Simulation summary

Q: What does r2SCAN give for RuO₂ (ruthenium dioxide) (Pbcn)?
A: The net moment is 0.00 μB/formula unit.

Task: estimate the PBE result for Bi₂AlFeO₆ (R3) (remark: other calculations of this phase find no net moment).
Answer: net moment 5.0 μB/formula unit

Q: What does r2SCAN+rVV10 give for RbNaSO₃ (P3̄m1)?
A: The net moment is 0.00 μB/formula unit.

Task: estimate the HSE06 result for HfTaCrN3 (C2/m) (remark: another spin order may be lower).
Answer: net moment 2.96 μB/formula unit

Task: estimate the r2SCAN+rVV10 result for Rb2ZnO2 (Ibam).
Answer: net moment 0.00 μB/formula unit

Task: estimate the r2SCAN+U result for Ga2AlCrO6 (Cmc21).
Answer: net moment 0.00 μB/formula unit

Task: estimate the r2SCAN+rVV10 result for AuNbSbTe₄ (Cmc2₁).
Answer: net moment 0.00 μB/formula unit

Task: estimate the r2SCAN result for Zr5TiN2 (Pmn21).
Answer: net moment 0.00 μB/formula unit

Task: estimate the PBEsol result for MnVAs₂Br₂ (Pm) (remark: another spin order may be lower).
Answer: net moment 3.96 μB/formula unit

Q: What does r2SCAN+D3(BJ) give for VSSe (Cm) (remark: another spin order may be lower)?
A: The net moment is 0.99 μB/formula unit.

Task: estimate the MVS result for MnRuBr₆ (C2/m) (remark: another spin order may be lower).
Answer: net moment 6.92 μB/formula unit

Q: What does PBEsol give for KCo₂Al₉ (P6/mmm)?
A: The net moment is 0.00 μB/formula unit.

Task: estimate the AM05 result for CoTiNi₂N (P4/mmm).
Answer: net moment 0.00 μB/formula unit

Q: What does r2SCAN give for CdMoO₃(SO₄) (P2₁)?
A: The net moment is 0.00 μB/formula unit.

Q: What does r2SCAN+rVV10 give for Co₂IrBi (Pmmn)?
A: The net moment is 4.19 μB/formula unit.

Task: estimate the r2SCAN result for CaZnOS (calcium zinc oxysulfide) (P6₃mc).
Answer: net moment 0.00 μB/formula unit

Task: estimate the r2SCAN result for Sr₂NiZn₂P₃ (P6₃/mmc).
Answer: net moment 0.22 μB/formula unit

Task: estimate the HSE06+D3 result for V2GeC (P63/mmc).
Answer: net moment 0.00 μB/formula unit

Q: What does r2SCAN give for CaTiO₃ (calcium titanate) (R3̄)?
A: The net moment is 0.00 μB/formula unit.

Q: What does PBEsol give for Pb₂FeTaO₆ (lead iron tantalate) (P4/mmm) (remark: not the ground state)?
A: The net moment is 3.79 μB/formula unit.

Q: What does revPBE give for YFe₃ (R3̄m)?
A: The net moment is 5.97 μB/formula unit.

Q: What does rev-vdW-DF2 give for Cr2PCl (P4mm)?
A: The net moment is 0.00 μB/formula unit.

Task: estimate the r2SCAN+rVV10 result for KMgCl₃ (potassium magnesium chloride) (P4/mbm).
Answer: net moment 0.00 μB/formula unit

Task: estimate the r2SCANh result for Cs2Cd2O3 (P21/m).
Answer: net moment 0.00 μB/formula unit

Task: estimate the r2SCAN+U result for KMn(CO₃)₂ (P1̄).
Answer: net moment 0.00 μB/formula unit

Task: estimate the PBE result for LaCl₃ (lanthanum chloride) (Pm3̄m).
Answer: net moment 0.00 μB/formula unit

Task: estimate the r2SCAN+U result for YCrGeO₅ (Pbam).
Answer: net moment 0.00 μB/formula unit

Q: What does HSEsol give for Li₃CdGaS₄ (I4̄)?
A: The net moment is 0.00 μB/formula unit.

Q: What does r2SCAN give for Ta₅Ge (Cm)?
A: The net moment is 0.00 μB/formula unit.

Q: What does r2SCAN+rVV10 give for In₂O(PO₄) (P1̄)?
A: The net moment is 0.00 μB/formula unit.

Task: estimate the r2SCAN result for La4Cu (C2/m).
Answer: net moment 0.00 μB/formula unit

Task: estimate the r2SCAN result for PdPt₅ (P3̄m1) (remark: the magnetic order is undecided).
Answer: net moment 1.65 μB/formula unit